Simulation summary

r2SCAN predicts that AgGa4Bi (C2/m) has a free-carrier plasma frequency of 4.75 eV, a Fermi-surface rms average of v_F of 7.97 ×10⁵ m/s, a ρ_0λ product of 18.7 ×10⁻¹⁶ Ω m², a plasma frequency along the direction where it is lowest of 3.96 eV, a largest intraband plasma frequency of 5.76 eV and a ρλ along the most favorable axis of 13.1 ×10⁻¹⁶ Ω m². r2SCAN predicts that Ga8CoDy2 (P4/mmm) has an interband ε_2 at 3 eV of 19 and an interband ε_2 at 5 eV of 7.0. r2SCAN + spin-orbit coupling gives holes in CsPbF3 (R3c) a Seebeck coefficient (1e+18 cm⁻³ doping, 600 K) of 544 uV/K, a Seebeck coefficient (1e+19 cm⁻³ doping, 600 K) of 348 uV/K, a Seebeck coefficient (1e+20 cm⁻³ doping, 600 K) of 164 uV/K and a Seebeck coefficient (1e+21 cm⁻³ doping, 600 K) of 59 uV/K. DSH gives Al3In3Sb2As4 (P3m1) (-1% (11-20) biaxial strain) a calculated E_g (direct) of 1.022 eV. PBEsol gives TiRu2Ta (Fm-3m) a D(E) averaged from about 0.2 eV below to about 0.2 eV above E_F of 0.984 states/eV per atom, an average Fermi velocity of 3.285 10⁵ m/s, an arithmetic mean of the Voigt and Reuss shear moduli of 80.49 GPa, a polycrystalline Young's modulus (Hill) of 218.5 GPa, a C11 of 340.6 GPa and a C12 of 212.8 GPa. LDA gives LaAsO (Cmcm) a total magnetic moment per atom of 0.00 μ_B/atom. MACE-MPA-0+D3(BJ) (machine-learned potential) predicts that Li3ReO4 (Imm2) has a lowest Γ-point phonon frequency excluding acoustic modes (imaginary reported as negative) of -103.0 cm⁻¹. r2SCAN predicts that GaNiTa (F-43m) has a phonon free energy at 50 K of 36 meV/atom, a phonon free energy at 100 K of 34 meV/atom, a phonon free energy at 200 K of 19 meV/atom, a phonon free energy at 298 K of -7 meV/atom, a phonon free energy at 600 K of -127 meV/atom and a phonon free energy at 1000 K of -345 meV/atom. r2SCAN gives MgSrGe2O6 (C2/c) a mean atomic volume of 14.5 Å3/atom. r2SCAN+rVV10 predicts that Fe-57 Moessbauer spectrometry of C14H8F12FeP2 (C2/c) has an isomer shift (IS) at the Fe site relative to α-Fe of 0.42 mm/s, a Fe quadrupole splitting of 1.87 mm/s, a principal component of the electric field gradient at the iron site of 11.1 ×10²¹ V/m² and a Fe quadrupolar asymmetry parameter η_Q of 0.29. HSE06 predicts that a W-for-Ga substitution in glassy Ga2O3 (remark: this method missed its lab check; a learned potential made the glass; often inside a band) has a SD of vertical charge transition level from E_VBM across defect sites (q: +3 → +2) of 0.10 eV. r2SCAN+rVV10 predicts that Y2SiO5(001) with an Au(001) overlayer (remark: this method failed a lab check: a work of adhesion's change between two substrates) has a separation work of 0.84 J/m2, an adhesion work (no more than twice the surface energy of the metal) of 0.84 J/m2 and a Young–Dupré contact angle of 113 deg. r2SCAN predicts that Zr2P2O12S (Cc) has a C46 of -11.9 GPa. r2SCAN predicts that InAg5Ba6 (Immm) has a free-carrier plasma frequency of 2.89 eV, a Fermi-surface rms average of v_F of 3.64 ×10⁵ m/s, a ρ_0λ product of 23.3 ×10⁻¹⁶ Ω m², a plasma frequency along the direction where it is lowest of 2.65 eV, a largest intraband plasma frequency of 3.23 eV and a ρλ along the most favorable axis of 19.3 ×10⁻¹⁶ Ω m². r2SCAN gives Pt3TaTi2 (Imma) (remark: metallic, and in good metals electrons carry most of the heat) a B/G of 2.13, a v_l of 4.90 km/s, a v_t of 2.63 km/s, a mean sound speed of 2.94 km/s, a θ_D of 350 K and a lower limit of lattice thermal conductivity of 0.91 W/(m·K). r2SCAN gives a disordered solid solution of Bi0.5La0.5VO4 (I41/amd) an alloy formation energy relative to the end members of 3.4 meV/atom, a solid-solution interaction parameter W of 0.081 eV per shared site, a ρ of 5.41 g cm⁻³ and a deviation from Vegard's law, (V − V_Vegard)/V_Vegard of 0.1 %.